DFT results

With r2SCAN+D4, we obtain for La2Te2S (R-3m) a conventional cell volume (hexagonal axes) of 538.2 Å³ and a number of atoms in the cell of 15.

With DFT (PBEsol), we obtain for NaI (Fm-3m) a volume of the conventional unit cell of 261.8 Å³ and a number of formula units Z of 4.

With DFT (PBEsol), we obtain for Al2 C1 O1 V4 (#164) a unit cell volume of 91.53 Å³ and a number of atoms in the cell of 8.

Calculations on In4Al2P3As3 (P3m1) with DFT (PBE) yield a cell volume V of 311.1 Å³ and a number of atoms in the cell of 12.